Calculated properties

Task: estimate the r2SCAN meta-GGA result for Ta₄Ti₄W₃ (C2/m).
Answer: average Bader charge of Ti 0.99 e, average Bader charge of Ta -0.11 e and average Bader charge of W -1.17 e

Q: What does r2SCAN+rVV10 give for CeRbSe₄ (P4/nbm)?
A: The cerium site moment is 0.95 μB.

Task: estimate the r2SCAN meta-GGA result for MoNiIr (P21/m).
Answer: NN Ni–Ni separation 2.58 Å and minimum molybdenum–iridium bond distance d_min 2.59 Å

Task: estimate the r2SCAN with HSE06 band edges result for Si_Cu in Cu₂S₃Si (Cmc2₁) (remark: further charges may be stable).
Answer: ε(+1/+3) − Ev 0.29 eV, Ec − ε(+1/+3) 2.10 eV, ε(-1/+1) − Ev 1.55 eV and Ec − ε(-1/+1) 0.84 eV